Simulation summary

r²SCAN+rVV10 run on GeMoSe5 (P-1) finished: cell volume V (56 atoms) = 1481 Å³, volume per atom = 26.44 Å³